First-principles data

According to AM05, IrRuSi$_2$ (P4/mmm, tetragonal) (fixed RuCoSi$_2$ cell) has a density of states within about 0.2 eV of the Fermi level of 0.589 states/eV per atom and a mean Fermi velocity of 3.813 10⁵ m/s.
At the DFT-PBEsol level, fluorite-type TiH$_2$ ((001)-plane biaxial strain: +2%) shows a density of states within about 0.2 eV of the Fermi level of 0.432 states/eV per atom, a Drude plasma energy (mean over directions) of 3.126 eV, a Drude plasma energy (in the basal plane) of 3.094 eV, a Drude plasma energy (along c) of 3.187 eV, a resistivity times mean free path, ρλ (mean over directions) of 14.14 10⁻¹⁶ Ω m² and a resistivity times mean free path, ρλ (in the basal plane) of 14.37 10⁻¹⁶ Ω m².
At the DFT-PBEsol level, CuNiCo (P3m1, trigonal) shows a density of states within about 0.2 eV of the Fermi level of 1.046 states/eV per atom, a mean Fermi velocity of 3.064 10⁵ m/s, a spin polarisation near the Fermi level of -66.84 %, a shear modulus (Hill average) of 92.91 GPa, a Young's modulus (Hill average) of 242.7 GPa and an elastic constant C11 of 372.3 GPa.
At the DFT (LDA) level, TiTaMoAl5 (P4/mmm) shows a density of states within about 0.2 eV of the Fermi level of 0.626 states/eV per atom.
At the WC level, MoZr$_2$C (P6$_3$/mmc, hexagonal) shows a density of states within about 0.2 eV of the Fermi level of 0.973 states/eV per atom.
At the AM05 level, RuPtAgGa (F-43m) shows a density of states within about 0.2 eV of the Fermi level of 0.927 states/eV per atom and a mean Fermi velocity of 3.357 10⁵ m/s.
At the DFT (r2SCAN) level, hcp Ag (P63/mmc) shows a density of states within about 0.2 eV of the Fermi level of 0.276 states/eV per atom, a mean Fermi velocity of 13.79 10⁵ m/s, a Drude plasma energy (mean over directions) of 9.224 eV, a Drude plasma energy (in the basal plane) of 9.220 eV, a Drude plasma energy (along c) of 9.233 eV and a resistivity times mean free path, ρλ (mean over directions) of 8.464 10⁻¹⁶ Ω m². Experiment gives Ag (Fm-3m) a plasma energy of 9.01 eV, a plasma energy of 8.81 eV and a plasma energy of 9.12 eV (Drude model).
According to DFT (r2SCAN), SbIn (Pm$\bar{3}$m, cubic) (fixed RhIn cell) has a density of states within about 0.2 eV of the Fermi level of 0.377 states/eV per atom, a mean Fermi velocity of 17.19 10⁵ m/s, a Drude plasma energy (mean over directions) of 14.81 eV and a resistivity times mean free path, ρλ (mean over directions) of 4.362 10⁻¹⁶ Ω m².
At the DFT-PBE level, Ta$_3$Rh (Pm$\bar{3}$m, cubic) shows a density of states within about 0.2 eV of the Fermi level of 1.154 states/eV per atom and a mean Fermi velocity of 3.679 10⁵ m/s.
At the PBEsol+SOC level, Ag$_3$Pt (Pmmm, orthorhombic) shows a density of states within about 0.2 eV of the Fermi level of 0.374 states/eV per atom and a mean Fermi velocity of 6.939 10⁵ m/s.
At the DFT-PBE level, NiLa (Cmcm, orthorhombic) shows a density of states within about 0.2 eV of the Fermi level of 0.832 states/eV per atom and a mean Fermi velocity of 3.947 10⁵ m/s.
According to AM05, LuN$_2$ (Fm$\bar{3}$m, cubic) has a density of states within about 0.2 eV of the Fermi level of 1.213 states/eV per atom and a mean Fermi velocity of 3.590 10⁵ m/s.
At the DFT-PBEsol level, TiB$_2$ (P6/mmm, hexagonal) (fixed MgB$_2$ cell) shows a density of states within about 0.2 eV of the Fermi level of 0.138 states/eV per atom.
At the DFT-PBE level, CsCl-type AlRh shows a density of states within about 0.2 eV of the Fermi level of 0.277 states/eV per atom and a mean Fermi velocity of 5.048 10⁵ m/s.
According to DFT-PBE, CsCl-type CdSr has a density of states within about 0.2 eV of the Fermi level of 0.750 states/eV per atom, a mean Fermi velocity of 5.533 10⁵ m/s, a shear modulus (Hill average) of 15.91 GPa, a Young's modulus (Hill average) of 39.32 GPa, an elastic constant C11 of 39.99 GPa and an elastic constant C12 of 17.25 GPa.
According to DFT-PBEsol, TaNbRu2 (P4/mmm) has a density of states within about 0.2 eV of the Fermi level of 0.838 states/eV per atom, a mean Fermi velocity of 4.139 10⁵ m/s, a shear modulus (Hill average) of 88.17 GPa, a Young's modulus (Hill average) of 237.1 GPa, an elastic constant C11 of 426.6 GPa and an elastic constant C12 of 151.8 GPa.
According to DFT-PBEsol, delta′-NbN (P63/mmc) has a density of states within about 0.2 eV of the Fermi level of 0.202 states/eV per atom, a mean Fermi velocity of 4.722 10⁵ m/s, a shear modulus (Hill average) of 212.4 GPa, a Young's modulus (Hill average) of 528.0 GPa, an elastic constant C11 of 621.7 GPa and an elastic constant C12 of 224.6 GPa. Measurements on NbN (phase not stated) find a shear modulus of 156 GPa (isotropic average). Measurements on NbN (ε, hexagonal, P63/mmc) find a Young's modulus of 480 GPa.
At the DFT (r2SCAN) level, AlB2-type ZrB$_2$ (at a pressure of 10 GPa) shows a density of states within about 0.2 eV of the Fermi level of 0.097 states/eV per atom.
At the DFT-PBEsol level, L12 MgAg$_3$ shows a density of states within about 0.2 eV of the Fermi level of 0.284 states/eV per atom, a mean Fermi velocity of 12.03 10⁵ m/s, a shear modulus (Hill average) of 33.17 GPa, a Young's modulus (Hill average) of 89.15 GPa, an elastic constant C11 of 118.2 GPa and an elastic constant C12 of 83.69 GPa.
According to DFT (LDA), CsCl-type LaMg (uniaxial [001] strain of +1%) has a density of states within about 0.2 eV of the Fermi level of 0.947 states/eV per atom, a mean Fermi velocity of 3.969 10⁵ m/s, an energy relative to the unstrained cell of 0.199 meV/atom and a uniaxial stress, positive in tension of 0.232 GPa.
At the WC level, ZrHfCO (P3m1, trigonal) (fixed HfZrCN cell) shows a density of states within about 0.2 eV of the Fermi level of 0.233 states/eV per atom and a mean Fermi velocity of 4.385 10⁵ m/s.
At the DFT-PBEsol level, dyscrasite (Ag$_3$Sb) (Pmm2, orthorhombic) shows a density of states within about 0.2 eV of the Fermi level of 0.274 states/eV per atom and a mean Fermi velocity of 9.299 10⁵ m/s.
According to DFT (r2SCAN), MoW$_2$N$_3$ (P$\bar{6}$m2, hexagonal) has a density of states within about 0.2 eV of the Fermi level of 0.533 states/eV per atom, a shear modulus (Hill average) of 149.8 GPa, a Young's modulus (Hill average) of 396.2 GPa, an elastic constant C11 of 656.2 GPa, an elastic constant C12 of 205.2 GPa and an elastic constant C13 of 247.8 GPa.
According to DFT-PBEsol, purple gold (Al$_2$Au) ((001)-plane biaxial strain: +2%) has a density of states within about 0.2 eV of the Fermi level of 0.304 states/eV per atom, a mean Fermi velocity of 10.57 10⁵ m/s, a Drude plasma energy (mean over directions) of 7.527 eV, a Drude plasma energy (in the basal plane) of 7.636 eV, a Drude plasma energy (along c) of 7.303 eV and a resistivity times mean free path, ρλ (mean over directions) of 10.28 10⁻¹⁶ Ω m².